Simulation summary

| crystal | symmetry | theory | remark | Pugh ratio (K/G) | longitudinal sound velocity v_L [km s⁻¹] | transverse sound velocity [km s⁻¹] | average speed of sound [km s⁻¹] | Debye characteristic temperature [K] | κ_L,min [W/(m K)] |
|---|---|---|---|---|---|---|---|---|---|
| tetragonal FrKN₄ | I4₁/amd | r²SCAN | metallic, and in good metals electrons carry most of the heat | 2.81 | 2.78 | 1.37 | 1.53 | 160 | 0.38 |